First-principles data

r²SCAN run on Sc4Se3S in Cmmm finished: ΔSC = 0.29 meV, relative spread of the superconducting gap = 76 %, London penetration depth λL = 69 nm, coherence length ξ = 210 nm, phonon-enhanced Sommerfeld coefficient = 15 mJ/(K² mol of formula units), spin-summed Fermi-level DOS = 0.50 per eV per atom
PBEsol with spin–orbit coupling run on HfCuGe2 in P4/nmm finished: ΔSC = 0.064 meV, London penetration depth λL = 50 nm, coherence length ξ = 1300 nm, phonon-enhanced Sommerfeld coefficient = 5.5 mJ/(K² mol of formula units), spin-summed Fermi-level DOS = 0.41 per eV per atom, ħΩ_p = 4.7 eV
r²SCAN run on MoSi2-type Zr2Pd in I4/mmm finished: ΔSC = 0.045 meV, London penetration depth λL = 51 nm, coherence length ξ = 1700 nm, phonon-enhanced Sommerfeld coefficient = 6.0 mJ/(K² mol of formula units), spin-summed Fermi-level DOS = 0.60 per eV per atom, ħΩ_p = 4.6 eV
r²SCAN run on Ca2Pt3Si in R-3m finished: ΔSC = 0.12 meV, relative spread of the superconducting gap = 92 %, London penetration depth λL = 48 nm, coherence length ξ = 720 nm, phonon-enhanced Sommerfeld coefficient = 9.2 mJ/(K² mol of formula units), spin-summed Fermi-level DOS = 0.44 per eV per atom
r²SCAN run on Mg8Rh4B in Fd-3m finished: ΔSC = 0.041 meV, London penetration depth λL = 62 nm, coherence length ξ = 1800 nm, phonon-enhanced Sommerfeld coefficient = 18 mJ/(K² mol of formula units), spin-summed Fermi-level DOS = 0.41 per eV per atom, ħΩ_p = 3.8 eV
PBEsol with spin–orbit coupling run on stumpflite (PtSb) finished: ΔSC = 0.24 meV, relative spread of the superconducting gap = 77 %, London penetration depth λL = 41 nm, coherence length ξ = 420 nm, phonon-enhanced Sommerfeld coefficient = 3.6 mJ/(K² mol of formula units), spin-summed Fermi-level DOS = 0.47 per eV per atom
r²SCAN run on HfPdAs in P-62m finished: ΔSC = 0.72 meV, relative spread of the superconducting gap = 46 %, London penetration depth λL = 98 nm, coherence length ξ = 50 nm, phonon-enhanced Sommerfeld coefficient = 6.3 mJ/(K² mol of formula units), spin-summed Fermi-level DOS = 0.49 per eV per atom